Simulation summary

BaCaZn2Ge2 (space group Imm2) by optB88-vdW (remark: doubtful: it includes the strain energy of another functional's geometry) -> mixing energy relative to BaZnGe and CaZnGe in the P63/mmc structure 33.98 meV/atom